{"formula": "C9H5N3S", "sg": "P-1", "xc": "r2SCAN + spin-orbit coupling", "Eg (r2SCAN+SOC) [eV]": 2.50}
{"formula": "CaAuSb", "sg": "R3m", "xc": "r2SCAN+rVV10", "calcium 3d density of states at the Fermi energy per eV per calcium atom": 0.17, "gold 5d density of states at the Fermi energy per eV per gold atom": 0.032, "antimony 5s density of states at the Fermi energy per eV per antimony atom": 0.007, "antimony 5p density of states at the Fermi energy per eV per antimony atom": 0.15}
{"formula": "ZnTi2C", "sg": "P6_3/mmc", "xc": "r²SCAN", "superconducting energy gap [meV]": 0.065, "relative spread of the superconducting gap [%]": 180, "London penetration depth λL [nm]": 56, "SC coherence length (ξ) [nm]": 990, "Sommerfeld constant γ including the electron-phonon factor (1 + λ) [mJ/(K² mol of formula units)]": 6.7, "N_↑(EF) + N_↓(EF) [per eV per atom]": 0.49}
{"formula": "PtMgPb3Te5", "sg": "R3m", "xc": "r²SCAN", "atomic volume [Å3/atom]": 30}
{"formula": "RuMg2Gd", "sg": "Cmcm", "xc": "r²SCAN", "heat of formation [eV/atom]": -0.1}
{"formula": "eta2-AlCu", "case": "absolute temperature 600 K", "xc": "r²SCAN", "100 × F_cubic/F_harmonic at classical thermal displacements": 26, "percent 4-phonon contribution to τ⁻¹ of heat-carrying phonons": 10, "percentage of κ_lat carried by phonon coherences": 12}
{"formula": "Cd4PbS3Se2", "sg": "C2/m", "xc": "LDA", "remark": "doubtful: the gap is so narrow that the bands may be crossed or inverted", "calculated direct band gap [eV]": 0.775}
{"formula": "Nb5TaTe12", "sg": "C2/m", "xc": "r2SCAN+rVV10", "ρλ product along the least favorable axis [×10⁻¹⁶ Ω m²]": 233, "spin polarisation of the current [%]": 3}
{"formula": "VCu3Se3Te", "sg": "R3m", "xc": "PET-OMAD-S (machine-learned potential)", "remark": "without LO-TO splitting", "maximum zone-center phonon frequency (no LO-TO splitting) [cm^-1]": 335}
{"formula": "Na2UNbO6", "sg": "P4mm", "xc": "r2SCAN+U", "U 6d PDOS per atom integrated over occupied states": 1.7, "occupied U 6d band center relative to the valence band maximum [eV]": -4.09, "U 5f PDOS per atom integrated over occupied states": 2.6, "occupied U 5f band center relative to the valence band maximum [eV]": -1.65, "Nb 4d PDOS per atom integrated over occupied states": 2.6, "occupied Nb 4d band center relative to the valence band maximum [eV]": -4.44}
{"formula": "Au2O3", "sg": "Fdd2", "case": "(010) surface, terminated by O over Au", "xc": "r²SCAN", "unoccupied surface-state depth (Ec − Ess) [eV]": 0.77, "half the trace of the surface stress tensor (tensile positive) [N/m]": 0.5}
{"formula": "Zn2MnSiO6H2", "sg": "P2_1/c", "xc": "HSE06", "calculated lowest direct bandgap [eV]": 2.89}
{"formula": "Au2CuPt", "sg": "R3m", "xc": "r²SCAN", "mean imaginary dielectric constant ε₂ due to interband transitions at wavelengths of 800 to 2500 nm": 34}
{"formula": "IrScBa2O6", "sg": "Fm-3m", "xc": "r²SCAN", "principal EFG component Vzz at the Ba site [×10²¹ V/m²]": -0.02, "principal EFG component Vzz at the Sc site [×10²¹ V/m²]": -0.01, "principal EFG component Vzz at the O site [×10²¹ V/m²]": 8.01, "oxygen electric field gradient (EFG) asymmetry parameter": 0.00, "abs(CQ) for O [MHz]": 4.96, "highest pure quadrupole resonance frequency of oxygen [MHz]": 1.49}
{"formula": "Al3ScGe3", "sg": "R-3", "xc": "r²SCAN", "avg. Bader charge (Sc) [e]": 1.60, "avg. Bader charge (Al) [e]": 1.77, "avg. Bader charge (Ge) [e]": -2.31}
{"formula": "EuRb2F4", "sg": "I4/mmm", "xc": "r²SCAN", "saturation magnetisation μ_0M_s [T]": 0.51, "spin polarization of the density of states at the Fermi level [%]": 89}